Computed values

Calculations on MnCrI4 (P21212) with r2SCAN+U+rVV10 yield a volumetric mass density of 5.05 g cm⁻³. Calculations on Be2F6KLi (C2/c) with r2SCAN+rVV10 yield a volumetric mass density of 2.73 g cm⁻³, a decomposition energy (negative if stable) of 7 meV/atom and a cohesive energy (E_coh) of 4.97 eV per atom. With r2SCAN+rVV10, we obtain for AcTe (Fm-3m) a volumetric mass density of 7.92 g cm⁻³, a decomposition energy (negative if stable) of -105 meV/atom, a cohesive energy (E_coh) of 4.91 eV per atom and a density of states at the Fermi level of 0.62 per eV per atom. With r2SCAN, we obtain for BaK3MgPt (P4/nmm) a volumetric mass density of 2.57 g cm⁻³, a cohesive energy (E_coh) of 2.35 eV per atom and a density of states at the Fermi level of 0.572 per eV per atom.